compound  symmetry  system  theory  result
tetragonal Br4 Co1 Cu1  I-4, #82  -  r²SCAN  net magnetic moment μ 0.7 μB per atom
tetragonal In1 Mg2 Sn1 Sr1  I4mm, #107  -  r²SCAN  average Bader volume of Sr 22.2 Å^3; average Bader volume of Mg 9.0 Å^3; average Bader volume of In 48.8 Å^3; average Bader volume of Sn 50.8 Å^3
tetragonal Co4 Pd1 Pt3  P4mm, #99  spins ferromagnetic  LDA  density of electronic states g(E) within roughly 0.2 eV on either side of the Fermi level 1.014 states/eV per atom; spin polarisation of the electronic states near the Fermi level -46.88 %; maximum local spin moment 1.819 μ_B
monoclinic Cr1 Gd1 O1 S2  C2/m, #12  -  r2SCAN shifted to the HSE06 gap  static refractive index n(0) 2.78; high-frequency dielectric constant 7.75; real part of the complex refractive index at 589 nm 3.13; Δn(λ → ∞) 0.277; 589 nm birefringence 0.425; threshold energy for direct absorption of 1 per micrometer 2.38 eV